DFT results

| compound | space group | method | result |
|---|---|---|---|
| InAlP2 | P-4m2 | PET-OMat-S (machine-learned potential) | volume of the unit cell (4 atoms) 93.71 Å³; volume per atom 23.43 Å³ |
| NbCl5 (niobium pentachloride) | P21/c, monoclinic | optB88-vdW | volume of the unit cell (Z = 4) 651.2 Å³; volume per atom 27.13 Å³ |